Computed values

At the r²SCAN+D3(BJ) level, AmNTe in P4/nmm shows a net spin moment of 1.5 μB/atom.

At the r²SCAN level, La3Si4 in Immm shows a net spin moment of 0.1 μB/atom.

At the r²SCAN+U level, Na2PbNiF8 in Cmmm shows a net spin moment of 0.0 μB/atom.

According to BLYP, Mn2Pd3 in I4/mmm (remark: not the ground state) has a net spin moment of 1.8 μB/atom.

According to LDA, Sr2MnO3 in Immm (+0.5% uniaxial strain along [010]) has a net spin moment of 0.6 μB/atom.

At the r²SCAN level, Mg2CrTaN4 in P2/m (+0.75% uniaxial strain along [100]) shows a net spin moment of 0.0 μB/atom.

According to r²SCAN, sodium tetrahydroxocuprate(II) in Pna21 has a net spin moment of 0.1 μB/atom.

At the r²SCAN level, Zr3Co2Zn3 in P-62m shows a net spin moment of 0.0 μB/atom.